r²SCAN predicts that MoCr4Pt (F-43m) has a bandgap calculated with spin–orbit coupling (SOC) of 0.00 eV.

HSE06 predicts that LiAlSn2(BO3)4 (R-3) has a bandgap calculated with spin–orbit coupling (SOC) of 4.91 eV.